Formula & Space group & System & Functional & Substitution energy [eV] \\
\hline
Ti$_4$RuNi$_3$Si$_4$ & Pm & substitutional antimony on the silicon site (site 4 of 4), 1 in 8 & HSE & 0.97 \\